First-principles data

When CaNi$_{5}$ in P6/mmm is calculated with r2SCAN meta-GGA, the incompressibility is 139 GPa. We ran r2SCAN meta-GGA on SrMg2Zn2Sn2 in R-3m and found that its incompressibility is 44 GPa.